Simulation summary

When half-Heusler BiNiZr is calculated with r2SCAN meta-GGA, the magnetic moment per formula unit is 0.00 μB. When MnRh3As4 (Pm) is calculated with GGA-PBEsol (remark: other calculations of this phase find no net moment), the magnetic moment is 0.68 μB/formula unit.